Computed values

NpCl4 [No. 141] / r2SCAN+rVV10 and HSE06 / highest polar longitudinal frequency 301 cm-1
Zn2P2S6 [C2/m] / r2SCAN and r2SCAN+rVV10 / highest polar longitudinal frequency 600 cm-1